{"formula": "In4Sb3Se", "sg": "I4/mmm", "xc": "r2SCAN+rVV10", "shear modulus [GPa]": 30, "Young's modulus of elasticity [GPa]": 77}
{"formula": "Sc6Sn2O (scandium tin oxide)", "sg": "Fm-3m", "xc": "r2SCAN", "average Sc Bader charge [e]": 1.10, "average Sn Bader charge [e]": -2.41, "average O Bader charge [e]": -1.59}
{"formula": "Cd2ZnO3 (cadmium zinc oxide)", "sg": "Imm2", "case": "Li at the Zn position", "xc": "DD-RSH-CAM", "(1-/1+) charge transition level above the VBM [eV]": 0.97, "(1-/1+) charge transition level below the CBM [eV]": 0.82}
{"formula": "sodium ferrite (NaFeO2)", "sg": "Pna21", "xc": "HSE06", "calculated direct band gap [eV]": 4.69, "density [g/cm3]": 3.38, "energy relative to competing phases [meV atom⁻¹]": -65, "lab value": "density = 3.36 g/cm³ (β, orthorhombic, calculated from X-ray cell)"}
{"formula": "InGaI2 (indium gallium iodide)", "sg": "R-3m", "xc": "HSE06", "calculated energy band gap [eV]": 1.57}
{"formula": "Ba2SiTe4", "sg": "P21", "xc": "HSE06", "calculated energy band gap [eV]": 1.94}
{"formula": "TiV2C2 (titanium vanadium carbide)", "sg": "R-3m", "case": "double counting: fixed, bands: r2scan, kelvin: 600", "xc": "r2SCAN+DMFT at 600 K with a fixed double counting", "magnetic-ion contribution to the states at the poorer edge of the DMFT gap (0 if there is no gap or a wide band sets it) [%]": 0.00}
{"formula": "delafossite LaCuO2", "sg": "R-3m", "case": "Cl at the O position, in the growth environment that most promotes this defect", "xc": "r2SCAN with HSE06 band edges", "E_form at the VBM (q = +1) [eV]": 0.28}
{"formula": "NaGdTe4 (sodium gadolinium telluride)", "sg": "P4/nbm", "xc": "r2SCAN+rVV10", "spacing between the uppermost valence band and the next one of like spin [eV]": 0.58}
{"formula": "MnTa2NbS8", "sg": "Pmm2", "xc": "r2SCAN+rVV10", "remark": "metallic, and in good metals electrons carry most of the heat", "Pugh ratio (K/G)": 1.83, "longitudinal elastic wave velocity (vl) [km s⁻¹]": 3.95, "transverse sound velocity [km s⁻¹]": 2.22, "mean sound speed [km s⁻¹]": 2.47, "θD [K]": 275, "amorphous limit of the lattice thermal conductivity [W/mK]": 0.65}
{"formula": "Mn3Al2Ge3O12 garnet", "case": "neutral O vacancy defect, O-rich limit", "xc": "r2SCAN+U", "E_f [eV]": 4.24}
{"formula": "Pt7BiSb2 (platinum bismuth antimonide)", "sg": "I4/mmm", "xc": "r2SCAN", "per-atom electron population of the occupied Sb(5s) states": 1.6, "centre of gravity of the occupied Sb 5s states with respect to the Fermi energy [eV]": -10.66, "per-atom electron population of the occupied Sb(5p) states": 3.2, "centre of gravity of the occupied Sb 5p states with respect to the Fermi energy [eV]": -5.09}